## LaMgCu2 (space group R-3m, #166)
r2SCAN results
cell volume (hexagonal axes): 250.8 Å³
number of formula units Z: 3

## Cu2SiO3 (space group Cmc21)
r2SCAN results
cell volume V (Z = 4): 286.3 Å³

## Pb2ZrNbO6 (space group R3m, #160)
LDA results
unit cell volume (hexagonal axes, Z = 3): 404.5 Å³
volume per atom: 13.48 Å³

## LiLa2O3H (space group Immm, #71)
PBEsol results
unit-cell volume (Z = 2): 168.9 Å³